## trigonal barium orthothiophosphate (Ba$_3$P$_2$S$_8$) (P$\bar{3}$m1, no. 164)
r2SCAN meta-GGA results
cell volume: 337.2 Å³
number of formula units Z: 1

## cubic LiNa$_2$F$_4$ (Fd$\bar{3}$m, no. 227)
r2SCAN meta-GGA results
cell volume: 701.1 Å³
number of formula units Z: 8

## rhombohedral Cu$_3$Au$_4$Al$_7$O$_{14}$ (R$\bar{3}$m, no. 166)
r2SCAN meta-GGA results
cell volume (hexagonal axes, 84 atoms): 892.1 Å³

## trigonal MgNbS$_2$Cl (P3m1, no. 156)
r2SCAN+rVV10 results
cell volume: 93.50 Å³
number of formula units Z: 1

## cubic CrRh$_3$ (Pm$\bar{3}$m, no. 221)
DFT (PBEsol) results
cell volume (4 atoms): 52.26 Å³
volume per atom: 13.07 Å³

## orthorhombic molybdenum trioxide (MoO$_3$) (Ama2, no. 40)
PET-OMAD-S+D3(BJ) (machine-learned potential) results
cell volume: 244.5 Å³
number of formula units Z: 4
volume per atom: 15.28 Å³

## tetragonal HfMnAu$_4$ (P4/mmm, no. 123)
DFT (PBEsol) results
cell volume (Z = 1): 102.8 Å³
volume per atom: 17.13 Å³

## monoclinic In$_3$Ga$_3$Al$_2$N$_8$ (Cm, no. 8)
PET-MAD-S 1.6 (machine-learned potential) results
cell volume: 404.0 Å³
number of formula units Z: 2

## HgPtS2 (P21/c)
r2SCAN meta-GGA results
cell volume: 169.2 Å³
number of formula units Z: 2
volume per atom: 21.15 Å³

## monoclinic La$_2$Bi$_3$Te$_3$I$_9$ (Cm, no. 8)
HSE06+D3 results
cell volume (Z = 2): 1272 Å³

## monoclinic MgCdZn$_2$Se$_2$S$_2$ (C2, no. 5)
MACE-MPA-0 (machine-learned potential) results
cell volume (16 atoms): 386.3 Å³

## monoclinic La$_6$P$_4$TeSe (C2/m, no. 12)
DFT-LDA results
cell volume: 658.2 Å³
number of formula units Z: 2
volume per atom: 27.43 Å³

## cubic Ca$_6$Sn$_2$O (Fm$\bar{3}$m, no. 225)
r2SCAN+rVV10 results
cell volume (36 atoms): 938.2 Å³

## hexagonal tin ditelluride (SnTe$_2$) (P6$_3$/mmc, no. 194)
DFT-LDA results
cell volume (Z = 2): 182.7 Å³
volume per atom: 30.45 Å³

## rhombohedral CaHfN$_2$ (R$\bar{3}$m, no. 166)
PET-MAD-S 1.6 (machine-learned potential) results
cell volume (hexagonal axes, 12 atoms): 154.7 Å³
volume per atom: 12.90 Å³

## triclinic Sr$_{16}$HgZn$_7$P$_{16}$ (P1, no. 1)
HSEsol results
cell volume: 990.4 Å³
number of atoms in the cell: 40

## tetragonal NbTaC$_2$ (P4/mmm, no. 123)
DFT (PBEsol) results
cell volume: 43.93 Å³
number of atoms in the cell: 4

## Ag4IBr4Cl (Cm)
r2SCAN meta-GGA results
cell volume: 536.8 Å³
number of atoms in the cell: 20

## InAlSe2 (I4/mcm)
r2SCAN meta-GGA results
cell volume (16 atoms): 411.7 Å³

## Si7C5Ge2 (R3m)
rVV10 results
cell volume (hexagonal axes, 42 atoms): 588.7 Å³

## trigonal TiMoSe$_4$ (P$\bar{3}$m1, no. 164)
rev-vdW-DF2 results
cell volume: 124.0 Å³
number of atoms in the cell: 6

## triclinic Sr$_4$HfZr$_3$O$_{12}$ (P$\bar{1}$, no. 2)
r2SCAN meta-GGA results
cell volume: 276.6 Å³
number of atoms in the cell: 20

## YNiGa (Pnma)
DFT (PBEsol) results
cell volume (12 atoms): 207.9 Å³
volume per atom: 17.33 Å³

## rhombohedral CsRbK$_2$ZnP$_2$ (R3m, no. 160)
DFT (PBEsol) results
cell volume (hexagonal axes): 764.9 Å³
number of atoms in the cell: 21
volume per atom: 36.42 Å³